Simulation summary

orthorhombic KPtO2 (potassium platinum oxide) [Cmcm] was studied in DFT-r2SCAN, where its net magnetic moment equals 0.00 μB/formula unit.
orthorhombic Co2GeSi [Pmn21] was studied in DFT-r2SCAN (remark: another spin order may be lower), where its net magnetic moment equals 0.95 μB/formula unit.
Within r²SCAN+rVV10, triclinic K2AgCeCl8 (potassium silver cerium chloride) [P-1] is found to have a net magnetic moment of 0.00 μB/formula unit.
GdTl9S6 [I4/m] was studied in PBE+U (remark: another spin order may be lower), where its net magnetic moment equals 6.99 μB/formula unit.
Within DFT-PBEsol, tetragonal Y-Mn-Co-Ga compound Y2Mn3CoGa4 [P-4m2] (remark: not the ground state) is found to have a net magnetic moment of 7.42 μB/formula unit.
tetragonal HfVO4 (hafnium vanadium oxide) [P-4m2] was studied in HSEsol (remark: another spin order may be lower), where its net magnetic moment equals 1.00 μB/formula unit.
Within DFT-r2SCAN, trigonal Y6MnSi2S14 [P3] is found to have a net magnetic moment of 0.00 μB/formula unit.
Within DFT-r2SCAN, cubic Zr-Co-Ru-Ga compound ZrCoRuGa [F-43m] is found to have a net magnetic moment of 0.00 μB/formula unit.
Within DFT-r2SCAN, tetragonal Sc-Co-Rh-Ga compound ScCoRhGa4 [P4/mmm] is found to have a net magnetic moment of 0.00 μB/formula unit.
EuMgSi [Pnma] was studied in DFT-PBE, where its net magnetic moment equals 7.00 μB/formula unit.
Within DFT-PBE, tetragonal V-Fe-Co compound VFe2Co [P4/mmm] (remark: doubtful) is found to have a net magnetic moment of 4.38 μB/formula unit.
Within DFT-r2SCAN, trigonal Ni-Cu-Al compound Ni3CuAl2 [P3m1] (remark: another spin order may be lower) is found to have a net magnetic moment of 0.79 μB/formula unit.
Y2Co5P2 [P4/mmm] was studied in r²SCAN+rVV10 (remark: another spin order may be lower), where its net magnetic moment equals 1.23 μB/formula unit.
Fe3OsSb8 [P2/m] was studied in DFT-r2SCAN (remark: the magnetic order is undecided), where its net magnetic moment equals 0.00 μB/formula unit.
Within DFT-r2SCAN, hexagonal Ta-Co-Rh compound TaCoRh [P63/mmc] is found to have a net magnetic moment of 0.00 μB/formula unit.
Within DFT-r2SCAN, monoclinic NaB2F7 [P21] is found to have a net magnetic moment of 0.00 μB/formula unit.
cubic Co-Mn compound CoMn [Pm-3m] was studied in DFT (LDA), where its net magnetic moment equals 3.97 μB/formula unit.
Within rVV10, monoclinic MgMn2Cl6 (magnesium manganese chloride) [C2/m] (remark: not the ground state) is found to have a net magnetic moment of 10.00 μB/formula unit.
Within DFT-r2SCAN, monoclinic Ba3Zn4Si2 (barium zinc silicide) [C2/m] is found to have a net magnetic moment of 0.66 μB/formula unit.
Within r²SCAN+rVV10, trigonal Mg2Hf2Te4IBr3 [P3m1] is found to have a net magnetic moment of 0.00 μB/formula unit.
Sc3FeC4 [Immm] was studied in DFT-PBE, where its net magnetic moment equals 0.58 μB/formula unit.
Within rSCAN, trigonal Re2S3Te [P3m1] (remark: another spin order may be lower) is found to have a net magnetic moment of 0.65 μB/formula unit.
tetragonal SrCu3O4 (strontium copper oxide) [P4/mmm] was studied in DFT-r2SCAN (remark: doubtful; other calculations of this phase find no net moment), where its net magnetic moment equals 1.21 μB/formula unit.
Within DFT-r2SCAN, orthorhombic HfClF3 [Pnma] is found to have a net magnetic moment of 0.00 μB/formula unit.
Within DFT-r2SCAN, rhombohedral La2NCl [R-3m] is found to have a net magnetic moment of 0.00 μB/formula unit.
cubic V-W-Re compound V2WRe [Fm-3m] was studied in DFT-r2SCAN, where its net magnetic moment equals 0.00 μB/formula unit.
C14 TiZn2 [P63/mmc] was studied in DFT-PBEsol, where its net magnetic moment equals 1.14 μB/formula unit.
hexagonal Mn3Co3SiAs2 [P-62m] was studied in DFT-PBE, where its net magnetic moment equals 10.54 μB/formula unit.
tetragonal Eu-Cu-Al compound EuCu4Al8 [I4/mmm] was studied in DFT-r2SCAN, where its net magnetic moment equals 0.00 μB/formula unit.
Within DFT-r2SCAN, orthorhombic RuSi2 (ruthenium silicide) [Cmce] is found to have a net magnetic moment of 0.00 μB/formula unit.
Within DFT-r2SCAN, tetragonal Co-Rh-Ir compound CoRhIr2 [P4mm] is found to have a net magnetic moment of 2.27 μB/formula unit.
Within DFT-r2SCAN, TlAcSe2 [P63/mmc] is found to have a net magnetic moment of 0.00 μB/formula unit.